Computed values

In$_{2}$PtAg (space group P4/mmm) / optB88-vdW / formation energy -0.15 eV per atom
Hf3TiPb2 (space group Fmm2) / DFT-PBEsol / lowest optical phonon at the zone centre (negative if imaginary) 10.85 cm⁻¹
TiZn2 on AlAs(001) / r2SCAN with HSE06 band edges (remark: this method failed its lab check) / electron barrier 0.93 eV / hole barrier 1.06 eV
Fe$_{3}$Sn (space group Pmmn), Sn-119 Mossbauer data / DFT (r2SCAN) / isomer shift against CaSnO3 or SnO2 (Sn) 1.48 mm/s / quadrupole splitting (Sn) -0.23 mm/s / field gradient Vzz (Sn) 2.66 ×10²¹ V/m² / field gradient's asymmetry (Sn) 0.40
CuSnF6 (space group C2/c) / DFT (r2SCAN) / hole mass (at 2° from [10−1]) 4.7 m_e / hole mass (along b) 15 m_e / hole mass (at 25° from the normal to the bc plane) 19 m_e
Y$_{3}$AlTiS$_{7}$ (space group P6$_{3}$) / r2SCAN shifted to the HSE06 gap / efficiency of an ideal solar cell 0.5 μm thick by direct absorption 28.0 %
CuCdO$_{2}$ (space group P2/c) / r2SCAN+U / largest atomic moment 0.65 μB / magnetisation 0.03 T / size of the spin polarisation at Fermi level 46 % / lead of parallel spins over the best other order -44 meV per magnetic atom
NiSeO$_{2}$ (space group Pm) / hybrid DFT (HSE06) / calculated band gap 0.00 eV
ZrAg$_{2}$Zn$_{3}$ (space group P4/mmm) / DFT (r2SCAN) / plasma frequency 5.63 eV / rms Fermi velocity 7.22 ×10⁵ m/s / resistivity times mean free path 11.8 ×10⁻¹⁶ Ω m² / lowest plasma frequency 4.30 eV / highest plasma frequency 6.19 eV / resistivity times mean free path along best axis 9.56 ×10⁻¹⁶ Ω m²
CeNiSn$_{3}$ (space group Cmmm) / DFT (r2SCAN) / electrons per atom (filled shells, Ce 5d) 2.2 / band centre from the Fermi level (filled shells, Ce 5d) -2.28 eV / electrons per atom (filled shells, Ce 4f) 1.2 / band centre from the Fermi level (filled shells, Ce 4f) -0.44 eV / electrons per atom (filled shells, Ni 3d) 9.0 / band centre from the Fermi level (filled shells, Ni 3d) -2.00 eV
Tl$_{2}$GaF$_{5}$ (space group Cmcm) / DFT (r2SCAN) / distance to the next valence band 0.00 eV
sillenite Bi$_{12}$TiO$_{20}$ / DFT (r2SCAN) (remark: signs depend on the cell's orientation) / ions' part of the Pockels coefficient (r41) 4.10 pm/V